DFT results

## Fm-3m Ir(111) on Immm Sr2PdO3(001)
r2SCAN+rVV10 results
remark: this method failed a lab check: work of separation
interface separation energy: 0.98 J/m^2

## Pmmn Ag3Sn(001) on P42/mnm MoO2(100)
r2SCAN+rVV10 results
interface separation energy: 0.764 J/m^2
shortest distance across the interface: 2.14 angstrom
work function of Ag₃Sn minus that of MoO₂: -1.78 eV

## ZnSe(110) (F4̄3m) on BeS(110) (F4̄3m)
r2SCAN+rVV10 results
interface separation energy: 0.172 J/m^2
shortest distance across the interface: 3.47 angstrom
interfacial dipole: 0.00422 eV

## BaMgF₄(010) (Cmc2₁) on CoAsS(120) (Pca2₁)
r2SCAN+rVV10 results
interface separation energy: 0.35 J/m^2
shortest distance across the interface: 2.11 angstrom
interfacial dipole: -0.35 eV

## Ar(110) (Fm3̄m) on YTaO₄(001) (P2/c)
r2SCAN+rVV10 results
interface separation energy: 0.152 J/m^2
shortest distance across the interface: 3.21 angstrom
interfacial dipole: -0.519 eV

## CoSn(0001) (P6/mmm) on YOF(0001) (R3̄m), fit 2
r2SCAN+rVV10 results
remark: this method failed a lab check: work of separation
interface separation energy: 0.374 J/m^2

## In(001) (I4/mmm) on Cs₂ZrCl₆(100) (Fm3̄m)
r2SCAN+rVV10 results
remark: this method failed a lab check: work of separation
interface separation energy: 0.166 J/m^2

## P41212 Ti5Si4(101) on F-43m CdTe(110)
r2SCAN+rVV10 results
remark: this method failed a lab check: work of separation
interface separation energy: 1.50 J/m^2

## NdZn(111) (Pm3̄m) on Ca₂Pt₃O₈(0001) (R3̄m)
r2SCAN+rVV10 results
remark: this method failed a lab check: work of separation
interface separation energy: 3.12 J/m^2

## GaP(100) (F4̄3m) on CaGeN₂(001) (I4̄2d)
r2SCAN+rVV10 results
interface separation energy: 3.15 J/m^2
shortest distance across the interface: 1.99 angstrom
interfacial dipole: 2.54 eV

## TbAs(100) (Fm3̄m) on TaSb₂(201̄) (C2/m)
r2SCAN+rVV10 results
interface separation energy: 0.805 J/m^2
shortest distance across the interface: 2.75 angstrom
work function of TbAs minus that of TaSb₂: -0.909 eV

## Fm-3m Al(111) on P63/mmc Li3P(10-10), fit 3
r2SCAN+rVV10 results
remark: this method failed a lab check: work of separation
interface separation energy: 0.587 J/m^2

## InGaSb₂(001) (P4̄m2) [zincblende (100)] on Ge(100) (Fd3̄m)
r2SCAN+rVV10 results
interface separation energy: 1.23 J/m^2
shortest distance across the interface: 2.43 angstrom
interfacial dipole: -0.215 eV

## C(0001) (P6₃/mmc) on CrI₃(0001) (R3̄)
r2SCAN+rVV10 results
remark: this method failed a lab check: work of separation
interface separation energy: 0.279 J/m^2

## Fm-3m CaF2(110) on R-3c LaAlO3(11-20), fit 2
r2SCAN+rVV10 results
interface separation energy: 1.04 J/m^2
shortest distance across the interface: 2.27 angstrom
interfacial dipole: -1.57 eV

## W(100) (Im3̄m) on RuIn₃(001) (P4₂/mnm)
r2SCAN+rVV10 results
remark: this method failed a lab check: work of separation
interface separation energy: 4.04 J/m^2

## CuAlO₂(011̄2) (R3̄m) on PbZrO₃(001) (Pbam)
r2SCAN+rVV10 results
interface separation energy: 1.88 J/m^2
shortest distance across the interface: 1.92 angstrom
interfacial dipole: 1.48 eV

## PbBr₂(001) (Pnma) on InS(010) (Pnnm)
r2SCAN+rVV10 results
interface separation energy: 0.36 J/m^2
shortest distance across the interface: 2.79 angstrom
interfacial dipole: -1.38 eV

## ZnO(101̄0) (P6₃mc) on BiVO₄(111̄) (C2/c)
r2SCAN+rVV10 results
interface separation energy: 0.992 J/m^2
shortest distance across the interface: 1.97 angstrom
interfacial dipole: 0.467 eV

## ZrRh₃(111) (Pm3̄m) on FePt(101) (P4/mmm)
r2SCAN+rVV10 results
interface separation energy: 4.63 J/m^2
shortest distance across the interface: 2.60 angstrom
work function of ZrRh₃ minus that of FePt: -0.20 eV

## P43212 SiO2(001) on I-4 ZnAl2Se4(100)
r2SCAN+rVV10 results
interface separation energy: 1.10 J/m^2
shortest distance across the interface: 1.73 angstrom
interfacial dipole: 0.28 eV

## ZrN(100) (Fm3̄m) on MoB₂(101̄4) (R3̄m)
r2SCAN+rVV10 results
interface separation energy: 2.44 J/m^2
shortest distance across the interface: 2.42 angstrom
work function of ZrN minus that of MoB₂: -2.65 eV

## Ni(001)/HfO₂(1̄11) (baddeleyite structure) stack
r2SCAN+rVV10 results
remark: this method failed a lab check: a work of adhesion's change between two substrates
work of interfacial separation per unit area: 1.67 J/m^2
interfacial work of adhesion (bounded above by 2γ of the metal): 1.67 J/m^2
Young–Dupré contact angle: 115 deg

## ScNi₂(100) (Fd3̄m) on Cs₂PbCl₆(100) (Fm3̄m)
r2SCAN+rVV10 results
remark: this method failed a lab check: work of separation
interface separation energy: 0.741 J/m^2